First-principles data

Formula  Symmetry  Method  Average nearest-neighbor distance around V (CN = 7) [Å]  Average nearest-neighbor distance around Mo (CN = 7) [Å]
V₃MoB₄ (vanadium molybdenum boride)  No. 6  r²SCAN  2.266  2.302